Computed values

MnPd9Bi2 [P4/mmm, #123] by r2SCAN -> magnitude of CQ(Bi) 34.1 MHz, highest NQR transition frequency for Bi 5.69 MHz
ScRuIrIn [Pmmm, #47] by r2SCAN -> magnitude of CQ(Ru) 40.9 MHz, highest NQR transition frequency for Ru 11.8 MHz, electric field gradient (EFG) Vzz at indium nuclei 5.50 ×10²¹ V/m², asymmetry parameter of the electric field gradient at In 0.77, magnitude of CQ(In) 103 MHz, highest NQR transition frequency for In 16.3 MHz